Simulation summary

| compound | symmetry | method | result |
|---|---|---|---|
| MgInF5 | C2/c | DFT-r2SCAN | rms deviation of fluorine atoms from their equilibrium positions along one axis at 0 K 6.6 pm; rms deviation of fluorine atoms from their equilibrium positions along one axis at 300 K 11.9 pm; rms deviation of magnesium atoms from their equilibrium positions along one axis at 0 K 4.9 pm; rms deviation of magnesium atoms from their equilibrium positions along one axis at 300 K 7.8 pm; rms deviation of indium atoms from their equilibrium positions along one axis at 0 K 3.4 pm; rms deviation of indium atoms from their equilibrium positions along one axis at 300 K 7.4 pm |
| Ag2MgSnS4 | I-4 | DFT-r2SCAN | rms deviation of tin atoms from their equilibrium positions along one axis at 0 K 4.0 pm; rms deviation of tin atoms from their equilibrium positions along one axis at 300 K 11.1 pm |